Formula & Space group & Functional & Remark & M$_{tot}$ [μB per formula unit] \\
\hline
Nb4SiC3 & P63/mmc & r²SCAN+rVV10 & - & 0.00 \\
Os$_{7}$Mo$_{2}$C & P$\bar{6}$m2 & DFT-r2SCAN & - & 0.00 \\
V$_{2}$HfS$_{2}$Se$_{3}$Te & Cm & r²SCAN+D3(BJ) & another spin order may be lower & 2.33 \\
CuNiPt & P3m1 & DFT-PBE & another spin order may be lower & 0.60 \\
Cr$_{4}$NiLiSe$_{8}$ & F$\bar{4}$3m & DFT-r2SCAN & - & 9.17 \\
MgAlSiN3 & Cc & DFT-PBEsol & - & 0.00 \\
Fe$_{3}$CoMn$_{2}$ & P$\bar{3}$m1 & DFT-PBEsol & another spin order may be lower & 10.59 \\
Mn2HgCd & P4/mmm & DFT-r2SCAN & - & 0.00 \\